tetragonal In4GeS3 (I4/mmm, tetragonal) was studied in r2SCAN, where its unit cell volume equals 354.2 Å³ and its number of formula units Z equals 2.

rhombohedral Cd2Hg2ZnTe5 (R3m, rhombohedral) was studied in r2SCAN+rVV10, where its unit cell volume (hexagonal axes) equals 1000 Å³ and its number of atoms in the cell equals 30.